Formula	Space group	Theory	Result
Ca2CoRh2Ir2B4	Fmmm	r2SCAN	abs(C_Q) for B 0.762 MHz; max. NQR freq. (B) 0.415 MHz
Ga₂Zn₃Ba	C2/m	r2SCAN	product of resistivity and electron mean free path along the least favourable axis 32.7 ×10⁻¹⁶ Ω m²